Calculated properties

Q: What does Boltzmann equation in PBEsol give for RbTa(PO<sub>4</sub>)<sub>2</sub> (C2/c) (temperature: 300)?
A: The mean relative phonon linewidth at 300 K (BTE, PBEsol) is 8.5 %.

Task: estimate the GGA-PBE result for Nb3WAl2C2 (P3m1).
Answer: V/N 14.3 Å³ per atom